Calculated properties

r²SCAN+rVV10 run on NaLa(CO3)2 (Pmc21) finished: largest acousto-optic figure of merit for longitudinal sound = 1.37 10⁻¹⁵ s³/kg, largest Brillouin figure n⁷p²/ρv = 68.4 10⁻⁹ m² s/kg, change of the mean refractive index with pressure = 3.92 10⁻³ per GPa, largest stress-optic coefficient = 5.90 per TPa
r²SCAN+rVV10 run on Cs1 Cu1 S3 Zr1 (Cmcm, #63) finished: largest acousto-optic figure of merit for longitudinal sound = 24.21 10⁻¹⁵ s³/kg, largest Brillouin figure n⁷p²/ρv = 1255 10⁻⁹ m² s/kg, change of the mean refractive index with pressure = 22.20 10⁻³ per GPa, largest stress-optic coefficient = 16.77 per TPa
r²SCAN+rVV10 run on H1 Se1 Y1 (P-6m2, #187) finished: largest acousto-optic figure of merit for longitudinal sound = 5.60 10⁻¹⁵ s³/kg, largest Brillouin figure n⁷p²/ρv = 537 10⁻⁹ m² s/kg, change of the mean refractive index with pressure = 5.02 10⁻³ per GPa, largest stress-optic coefficient = 10.71 per TPa